Computed values

W3GaC2 (space group P63/mmc, #194)
functional: PBEsol
unit cell volume (12 atoms): 146.6 Å³